DFT results

BaMg<sub>5</sub>Ga<sub>3</sub> intermetallic (space group Cmcm, no. 63) was studied in r2SCAN, where its formation energy equals -0.26 eV per atom. AgAlSiSe<sub>4</sub> (space group I-4, no. 82) was studied in r²SCAN+rVV10, where its formation energy equals -0.62 eV per atom. the indium tin antimonide InSnSb (space group P6<sub>3</sub>mc, no. 186) was studied in r2SCAN, where its formation energy equals 0.00 eV per atom. Na<sub>2</sub>CdSTe (space group P3m1, no. 156) was studied in RPA@r²SCAN (remark: doubtful: it includes the strain energy of another functional's geometry), where its formation energy equals -1.06 eV per atom. Within HSEsol, filled skutterudite CeRu4P12 is found to have a formation energy of -0.91 eV per atom. Within SevenNet-l3i5 (machine-learned potential), Zr<sub>3</sub>MoC<sub>2</sub>N<sub>2</sub> (space group Cm, no. 8) is found to have a formation energy of -1.00 eV per atom. RhPtAgIn intermetallic (space group F-43m, no. 216) was studied in r2SCAN, where its formation energy equals -0.26 eV per atom. Within r²SCAN+U, strontium nickelate (SrNiO<sub>3</sub>) (space group P6<sub>3</sub>mc, no. 186) is found to have a formation energy of -1.85 eV per atom. Within r2SCAN, Pr2O2Se (space group P-3m1) is found to have a formation energy of -3.26 eV per atom. Within r2SCAN, TiMnRhGe (space group F-43m) is found to have a formation energy of -0.53 eV per atom. BaMgAg (space group P4/nmm) was studied in mBEEF, where its formation energy equals -0.28 eV per atom. Within rev-vdW-DF2, platinum(IV) selenide (PtSe<sub>2</sub>) (space group R-3m, no. 166) is found to have a formation energy of -0.35 eV per atom.